We ran r2SCANh on magnesium zinc oxide (Mg2ZnO3) (P-3m1) and found that its net moment is 0.00 μB per atom.
We ran r2SCAN on UZrN2 (R-3m) and found that its net moment is 0.53 μB per atom.
We ran r2SCAN+U on GdCrSeO6 (P-31c) and found that its net moment is 0.00 μB per atom.
When strontium scandium oxide (SrSc4O6) (Cmcm) is calculated with r2SCAN, the net moment is 0.00 μB per atom.
When intermetallic NiCo6Ag (P4/mmm) is calculated with PBEsol, the net moment is 1.34 μB per atom.
When intermetallic TiTaNbCo (F-43m) (cell parameters taken from TiTaMoCo) is calculated with rSCAN, the net moment is 0.10 μB per atom.
When a (010) film of titanium iron arsenide (Ti4Fe2As3) (approximately 11 Å in thickness, {10-10}-oriented in the parent hexagonal frame, niobium in place of the outermost titanium) is calculated with PBEsol, the net moment is 0.38 μB per atom.
When mercury vanadium fluoride (HgVF6) (R-3) is calculated with r2SCAN, the net moment is 0.00 μB per atom.
We ran r2SCAN on intermetallic MoCrMn (Imma) and found that its net moment is 0.53 μB per atom.
We ran r2SCAN on intermetallic NbV2Mn3 (P4/mmm) and found that its net moment is 0.00 μB per atom.
We ran r2SCAN on intermetallic VFeRu (P-3m1) and found that its net moment is 0.94 μB per atom.
We ran r2SCAN on calcium beryllium nitride (CaBe5N4) (I-4) and found that its net moment is 0.00 μB per atom.
When BaEuAg2As2 (P-3m1) is calculated with r2SCAN+rVV10, the net moment is 1.17 μB per atom.
When cesium silver yttrium bromide (Cs2AgYBr6) (Fm-3m) is calculated with HSE06, the net moment is 0.00 μB per atom.
When LiUPuSe4 (Imma) is calculated with r2SCAN+rVV10, the net moment is 1.00 μB per atom.
When CaTiO3 (R-3c) is calculated with B3LYP, the net moment is 0.00 μB per atom.
We ran r2SCAN on LaGdPd2P2O2 (P4mm) and found that its net moment is 0.00 μB per atom.
When Rb2U2Se5 (Cmce) is calculated with r2SCAN+rVV10, the net moment is 0.44 μB per atom.
We ran r2SCAN on intermetallic V2MnRu3 (P4/mmm) (remark: not the ground state) and found that its net moment is 0.79 μB per atom.
When MoSi2-type Au2Al is calculated with r2SCAN+rVV10, the net moment is 0.00 μB per atom.
When MnU4N8 (I4/mmm) is calculated with r2SCAN, the net moment is 0.15 μB per atom.
When intermetallic BaPt50 (I4/m) is calculated with r2SCAN (remark: the magnetic order is undecided), the net moment is 0.24 μB per atom.
When Sc2HfTiRu2Co2 (P4mm) (shear strain of +2.25% between the [001] and [110] directions) is calculated with PBEsol, the net moment is 0.00 μB per atom.
We ran r2SCAN on manganese palladium germanide (MnPd6Ge) (P4/mmm) and found that its net moment is 0.61 μB per atom.